Simulation summary

With PET-MAD-S 1.6+D3(BJ) (machine-learned potential), we obtain for Mg<sub>3</sub>S<sub>2</sub>Se (R3, No. 146) a conventional cell volume (hexagonal axes) of 845.4 Å³ and a number of atoms in the cell of 36.